NaSr$_{2}$AcTe$_{2}$Se$_{2}$ (P2/m, no. 10), [010] axis strained uniaxially by +1% | PET-OMat-S (machine-learned potential) | volume: 34 Å³/atom
NaLiYScSeS3 (R-3m) | HSE06 | computed least direct gap: 3.25 eV
La$_{4}$Ti$_{5}$Si$_{4}$O$_{22}$ (C2/m, no. 12) | r2SCAN+U and PBEsol+U | highest polar longitudinal frequency: 1181 cm-1
CoFe$_{2}$Se$_{4}$ (Cm, no. 8) | r2SCAN + spin-orbit coupling | spin magnetisation: 0.10 T
Cs$_{3}$CdBr$_{5}$ (I4/mcm, no. 140) | r2SCAN+rVV10 | vibrational free energy (50 K): 11 meV/atom | vibrational free energy (100 K): -1 meV/atom | vibrational free energy (200 K): -40 meV/atom | vibrational free energy (298 K): -92 meV/atom | vibrational free energy (600 K): -294 meV/atom | vibrational free energy (1000 K): -623 meV/atom
FeSi-type PtAl, $\mathrm{Fe_{Pt}}$, site fraction 1/16 | HSE06 | density of states within about 0.4 eV of the Fermi level: 0.162 states/eV per atom | spin polarisation near the Fermi level: -31.09 % | net spin moment of the cell: 2.49 μB | largest spin moment on one atom: 2.830 μB
Te2SeO7 (Pmn21) | r2SCAN+rVV10 | bulk modulus: 35 GPa
ordered TiW$_{0.5}$Mo$_{0.5}$Co$_{4}$ (P3m1, no. 156), at 1.5 gigapascals | r²SCAN | density of states within about 0.4 eV of the Fermi level: 1.079 states/eV per atom | spin polarisation near the Fermi level: -32.04 % | largest spin moment on one atom: 1.638 μB
double perovskite Sr$_{2}$ScSbO$_{6}$ (P2$_{1}$/c, no. 14), $\mathrm{La_{Sr}}$ | r2SCAN with HSE06 band edges | unpaired electrons (charge +1): 0.00 | unpaired electrons (charge 0): 1 | unpaired electrons (charge -1): 0.00
Zn$_{3}$STe$_{2}$ (P6$_{3}$mc, no. 186), neutral $\mathrm{H_{i}}$, 36-atom supercell, referenced to the pure elements | PET-OMat-S (machine-learned potential) | defect formation energy: 1.1 eV
TiNiAl$_{2}$ (P4/mmm, no. 123) | r²SCAN | interband ε2 (0.5 eV): 47 | interband ε2 (0.75 eV): 45 | interband ε2 (1 eV): 37 | interband ε2 (1.25 eV): 25 | interband ε2 (1.5 eV): 20 | interband ε2 (2 eV): 18
Mg$_{5}$WIr$_{6}$ (Immm, no. 71), Mössbauer signal from 193Ir nuclei | r²SCAN | mean isomer shift against Ir metal: 0.06 mm/s
Ti$_{4}$SiN$_{3}$ (P6$_{3}$/mmc, no. 194) | PBEsol | energy of formation: -1.6 eV/atom
M-type GdTaO4 (C2/c), (110) surface, ending in GdO over O | r²SCAN | surface energy: 1.2 J/m2
Rb$_{2}$BaCr$_{2}$O$_{8}$ (R$\bar{3}$m, no. 166) | r²SCAN | distance to the next valence band: 0.02 eV
a-ScO (atomic ratio Sc:O = 40:60), $\mathrm{Si_{Sc}}$ | HSE06 (remark: this method failed its lab check; a learned potential made the glass; the carrier often lies away from the defect) | standard deviation over sites of the transition level above valence band (+1/0): 0.20 eV | standard deviation over sites of the transition level above valence band (0/-1): 0.50 eV
monolayer α-In2Se3 (tetrahedral In down) on Nb(110) | r2SCAN+rVV10 with HSE06 band edges (remark: the sheet didn't stay whole; this method failed a lab check: a barrier's change between two contacts, against spectra) | electron barrier: 0.267 eV | hole barrier: 1.27 eV
Ta3Ru3AgAl (Pmm2) | PET-MAD-S 1.6 (machine-learned potential) | energy of formation: 0.0 eV/atom
LaAuZn$_{2}$Ga (F222, no. 22) | r²SCAN | volume: 20 Å³/atom
Hf$_{3}$CoTe (P2$_{1}$/m, no. 11) | r²SCAN | unscreened plasma energy of free electrons: 2.29 eV | least unscreened plasma energy over polarisations: 1.98 eV | lowest plasmon: 18.01 eV | sunlight absorbed by an opaque piece: 46 % | daylight through a 10 nm film: 23 % | width of hyperbolic range: 0.00 eV
ReSbOF$_{10}$ (Cmmm, no. 65) | r2SCAN+rVV10 | electron density of states mass: 25 m_e | effective density of conduction states at 300 K: 3.1e+21 per cm³ | distance to the next conduction band: 0.00 eV | hole mass: 23 m_e | hole density of states mass: 13 m_e | effective density of valence states at 300 K: 1.2e+21 per cm³
Ge$_{2}$SbS$_{3}$ (P2$_{1}$/m, no. 11) | r2SCAN+rVV10 | resistivity times mean free path along worst axis: 319 ×10⁻¹⁶ Ω m²
KHo$_{2}$CuSe$_{4}$ (Cmcm, no. 63), calculated at 300 K | r2SCAN+rVV10 | median free path (heat carriers): 32 nm | median speed (heat carriers): 1.8 km/s | median lifetime (heat carriers): 16 ps
BaSnSb (P4/nmm, no. 129) | r2SCAN+rVV10 | unscreened plasma energy of free electrons: 3.59 eV | least unscreened plasma energy over polarisations: 2.53 eV | lowest plasmon: 10.92 eV | sunlight absorbed by an opaque piece: 59 % | daylight through a 10 nm film: 46 % | width of hyperbolic range: 0.19 eV